Simulation summary

- hexagonal Ru₂TaTi (#187): PBEsol volume 15.0 Å³/atom
- tetragonal Ga₂Th (#129), (112)-oriented surface: PBE surface energy 0.98 J/m2